{"formula": "Ac2O2S", "sg": "I4/mmm, #139", "xc": "r²SCAN", "total magnetic moment [μB per formula unit]": 0.00}
{"formula": "U2CoPtGe", "sg": "Pmc21", "xc": "DFT-LDA", "total magnetization [μB per formula unit]": 0.00}
{"formula": "LiMgN (lithium magnesium nitride)", "sg": "R-3m, #166", "xc": "r2SCAN+rVV10", "magnetic moment [μB/formula unit]": 0.00}
{"formula": "NiP4", "sg": "P2_1, #4", "xc": "r²SCAN", "magnetic moment [μB per formula unit]": 0.00}
{"formula": "MoNi2Cu", "sg": "Pmma, #51", "xc": "r²SCAN", "net moment [μB/formula unit]": 0.00}
{"formula": "SmGaTe2", "sg": "R-3m, #166", "xc": "r2SCAN+rVV10", "remark": "4f moments left out", "net moment m per formula unit [μ_B]": 0.00}
{"formula": "Pd2ScTe4", "sg": "P-3m1, #164", "xc": "r2SCAN+rVV10", "magnetic moment per formula unit [μB]": 0.00}
{"formula": "LiMgPdCu", "sg": "P4/nmm, #129", "xc": "GGA-PBEsol", "total spin moment [μB per formula unit]": 0.00}
{"formula": "ReTc3", "sg": "Pm-3n, #223", "xc": "GGA-PBEsol", "total spin moment per formula unit [μB]": 0.00}
{"formula": "Y3Co2Te2", "sg": "P-3m1, #164", "xc": "r2SCAN+rVV10", "remark": "the magnetic order is undecided", "net moment m per formula unit [μ_B]": 2.6}
{"formula": "LaAsTe", "sg": "Pnma, #62", "xc": "r2SCAN+rVV10", "net moment m per formula unit [μ_B]": 0.00}
{"formula": "YAuGe", "sg": "P6_3mc, #186", "xc": "r²SCAN", "total magnetic moment [μB/formula unit]": 0.00}
{"formula": "Ga3S4", "sg": "Fd-3m, #227", "xc": "r²SCAN", "net magnetic moment [μB per formula unit]": 0.00}
{"formula": "Fe6Ga3Al2V", "sg": "Immm", "xc": "GGA-PBEsol", "remark": "another spin order may be lower", "magnetic moment [μB/formula unit]": 2.42}
{"formula": "PdTi7Ge16O48", "sg": "P2, #3", "xc": "HSE", "total spin moment [μB per formula unit]": 0.00}
{"formula": "HgGa2CrCl8", "sg": "P-1, #2", "xc": "r2SCAN+U", "magnetic moment [μB/formula unit]": 0.00}
{"formula": "DyYN2", "sg": "P4/mmm, #123", "xc": "LAK", "remark": "another spin order may be lower", "net moment [μB/formula unit]": 5.03}
{"formula": "Pd2GaSi", "sg": "P63/mmc", "xc": "r²SCAN", "magnetic moment [μB/formula unit]": 0.00}
{"formula": "Th2SnN2S2", "sg": "R-3m, #166", "xc": "r²SCAN", "magnetic moment [μB/formula unit]": 0.00}
{"formula": "SrFeSn(PO4)3", "sg": "R-3", "xc": "r2SCAN+U", "magnetic moment per formula unit [μB]": 0.00}
{"formula": "RhSn", "sg": "P213", "xc": "GGA-PBE", "total spin moment [μB per formula unit]": 0.00}
{"formula": "Co2Ni6Cu3", "sg": "R-3m", "xc": "r²SCAN", "remark": "the magnetic order is undecided", "magnetic moment [μB per formula unit]": 7.22}
{"formula": "Ta2NbVS8", "sg": "Pmm2", "xc": "HSE06+D3(BJ)", "remark": "doubtful: the cell isn't fully relaxed; another spin order may be lower", "total spin moment [μB/formula unit]": 3.67}
{"formula": "LiMnNbO4", "sg": "Imma", "xc": "r2SCAN+U", "total magnetic moment per formula unit [μB]": 0.00}
{"formula": "FeCo3B4", "sg": "Pm, #6", "xc": "OFR2", "net moment per formula unit [μB]": 0.96}
{"formula": "ZrOsSi", "sg": "P-62m", "xc": "r²SCAN", "total magnetization [μB per formula unit]": 0.00}
{"formula": "LiSc3O4", "sg": "Pm-3m, #221", "xc": "r²SCAN", "total spin moment [μB/formula unit]": 0.00}
{"formula": "KSbTe", "sg": "P2_1/m, #11", "xc": "r2SCAN+rVV10", "total spin moment per formula unit [μB]": 0.00}
{"formula": "K2BaNiO3", "sg": "P4/mmm, #123", "xc": "r2SCAN+U", "total spin moment per formula unit [μB]": 0.00}
{"formula": "Li2WO4 (lithium tungstate)", "sg": "C2/m, #12", "xc": "r2SCANh", "total magnetization [μB per formula unit]": 0.00}
{"formula": "UNTe", "sg": "P4/nmm", "xc": "r2SCAN+D3(BJ)", "net magnetic moment [μB/formula unit]": 1.01}
{"formula": "SrBe4O5", "sg": "P2_1/c, #14", "xc": "r²SCAN", "net moment m per formula unit [μ_B]": 0.00}